compound; symmetry; system; theory; result
Ti3MoB4; Pm; -; r2SCAN meta-GGA; energy of formation -0.88 eV/atom
TiZrS2Se2; #164; -; SCAN+rVV10; volume 22.3 Å³/atom
Ir2AuZn4; #65; -; r2SCAN meta-GGA; resistivity times mean free path along worst axis 33.0 ×10⁻¹⁶ Ω m²
(10-11)-oriented SrLa2 surface; #164; thickness t = 12.4 Å; r2SCAN meta-GGA; density of states within about 0.2 eV of the Fermi level 1.594 states/eV per atom